- ReSi2 (rhenium disilicide) (space group #123): r2SCAN unit-cell volume (Z = 1) 45.15 Å³
- Ti2NAs (space group #160): HSE12 cell volume V (hexagonal axes) 150.2 Å³, number of atoms in the cell 12
- Ta2VN3 (space group #194): HSE06 cell volume 119.4 Å³, number of formula units Z 2
- TaSbBr (space group P3m1): rev-vdW-DF2 volume of the conventional unit cell 72.58 Å³, number of atoms in the cell 3
- PbFCl-type bismuth oxybromide: r²SCAN+D3(BJ) volume of the conventional unit cell (Z = 2) 125.7 Å³, volume per atom 20.94 Å³
- Na2Pt (space group #194): MACE-MPA-0 (machine-learned potential) unit cell volume 128.9 Å³, number of atoms in the cell 6
- SrNi2V2O8·2H2O (space group C2/m): r²SCAN+U volume of the conventional unit cell (Z = 2) 394.1 Å³
- cubic BAs (space group F-43m): MACE-MPA-0 (machine-learned potential) unit cell volume 111.0 Å³, number of atoms in the cell 8, volume per atom 13.88 Å³
- Nb2Ni7 (space group #12): r2SCAN unit cell volume 214.0 Å³, number of formula units Z 2
- Tb2Hf2O5S2 (space group #139): r2SCAN cell volume (22 atoms) 363.0 Å³
- Hf3Nb4N7 (space group C2/m): r2SCAN volume of the unit cell (Z = 2) 314.8 Å³, volume per atom 11.24 Å³
- Ga2GeTe (space group #122): r2SCAN conventional cell volume (16 atoms) 424.3 Å³
- GeV2C2Sn (space group #119): HSE06 unit cell volume 197.0 Å³, number of formula units Z 2
- Pd5Al2Si (space group #55): r2SCAN unit cell volume 227.2 Å³, number of formula units Z 2
- Zn4SSePo2 (space group I-42m): PET-MAD-S 1.6 (machine-learned potential) unit cell volume 416.1 Å³, number of formula units Z 2, volume per atom 26.01 Å³
- In3AlN3Sb (space group Cm): r²SCAN-L volume of the unit cell 285.3 Å³, number of atoms in the cell 16, volume per atom 17.83 Å³